DFT results

Q: What does HSE06 + SOC give for free carriers (electrons) in BeMgSe₂ in I4̄2d, #122?
A: The peak τ-scaled power factor σS²/τ at 300 K is 7.2 ×10¹⁰ W/(m K² s), the peak τ-scaled power factor σS²/τ at 600 K is 23 ×10¹⁰ W/(m K² s) and the peak τ-scaled power factor σS²/τ at 900 K is 43 ×10¹⁰ W/(m K² s).